[r2SCAN meta-GGA] Ni4Pt5 (P1): magnetization M = 0.59 μB per atom
[r²SCAN, with independent particles] orthorhombic La3HgO (Imma): k_film(365 nm) = 1.76, 365 nm refractive index (RI) of the film = 1.63
[HSE06 hybrid DFT] FrLiMoO4 (F-43m): computed lowest direct bandgap = 5.94 eV, computed band gap in the presence of spin-orbit coupling = 5.94 eV
[r2SCAN meta-GGA] orthorhombic YRu2Ge3 (Cmcm): E_f = -0.52 eV per atom
[r2SCAN meta-GGA] Heusler Zr2TiAl: density of states at the Fermi energy = 0.76 per eV per atom
[r2SCAN meta-GGA] Sc5CO5 (C2/m): intensity reflection coefficient at 450 nm = 19 %, intensity reflection coefficient at 550 nm = 12 %, intensity reflection coefficient at 633 nm = 8 %, intensity reflection coefficient at 650 nm = 8 %
[r2SCAN meta-GGA] cubic IrSnBi (F-43m): orbital-resolved DOS at E_F for Ir 5d (eV⁻¹ per Ir atom) = 0.47, orbital-resolved DOS at E_F for Sn 5s (eV⁻¹ per Sn atom) = 0.16, orbital-resolved DOS at E_F for Sn 5p (eV⁻¹ per Sn atom) = 0.47, orbital-resolved DOS at E_F for Bi 6s (eV⁻¹ per Bi atom) = 0.11, orbital-resolved DOS at E_F for Bi 6p (eV⁻¹ per Bi atom) = 0.44
[HSE06+D3] Xe (P63/mmc), at 3 GPa: frequency of the lowest Γ-point optical mode (negative values denote imaginary frequencies) = 34.41 1/cm
[r²SCAN+rVV10] a-(Ta2O5)0.3(Nb2O5)0.238(HfO2)0.277(GeO2)0.185 (remark: a learned potential made the glass; this method failed its lab check; its conductivities tend to be low): Allen–Feldman thermal conductivity κ_AF at 300 K = 0.649 W/m·K, α(300 K) = 0.301 mm²/s
[r2SCAN meta-GGA] Sc6SnGe2S3 (C2/m): 3d-projected electron count per Sc site in the occupied bands = 1.8, barycentre of the filled part of the Sc 3d band referenced to the Fermi energy = -2.54 eV, 5s-projected electron count per Sn site in the occupied bands = 1.4, barycentre of the filled part of the Sn 5s band referenced to the Fermi energy = -7.43 eV, 5p-projected electron count per Sn site in the occupied bands = 3.2, barycentre of the filled part of the Sn 5p band referenced to the Fermi energy = -1.91 eV
[r²SCAN + spin-orbit coupling] orthorhombic Mn3FeRh2As3 (Amm2): anisotropy constant K = 1.06 MJ/m³, E_MCA = 0.22 meV per magnetic atom, anisotropy field B_a = 3.3 T, dimensionless magnetic hardness (κ) = 1.42, theoretical maximum energy product = 132 kJ/m³, spin magnetization μ₀M = 0.81 T
[r2SCAN meta-GGA] monoclinic Ba2B4Se13 (P21/c): shortest B–Se bond length = 2.04 Å, shortest Ba–Se bond length = 3.37 Å
[r2SCAN meta-GGA] trigonal Mn4Fe2Ga3 (P-3m1): principal component of the electric field gradient at the iron site = 2.80 ×10²¹ V/m², η of the EFG at Fe = 0.00
[r²SCAN+SOC] monoclinic InAuAs2(010) slab (C2/m), d_slab = 7.4 Å (remark: doubtful: it includes the strain energy of another functional's geometry): surface formation energy = 0.71 J m⁻²
[r2SCAN meta-GGA] Hf15SiO32 (P1): 5d-projected electron count per Hf site in the occupied bands = 1.7, normalized first moment of the occupied Hf 5d projected density of states about the VBM = -3.40 eV, 3p-projected electron count per Si site in the occupied bands = 0.9, normalized first moment of the occupied Si 3p projected density of states about the VBM = -4.41 eV, 2p-projected electron count per O site in the occupied bands = 4.9, normalized first moment of the occupied O 2p projected density of states about the VBM = -2.42 eV
[HSE06 hybrid DFT] monoclinic RhSeF (C2/m): computed lowest direct bandgap = 2.03 eV, computed band gap in the presence of spin-orbit coupling = 1.96 eV